DFT results

CH₇N₇O₄ (Pc, #7), -0.75% (001) biaxial strain; r²SCAN+D3(BJ) (remark: doubtful); electron effective mass 6.35 m0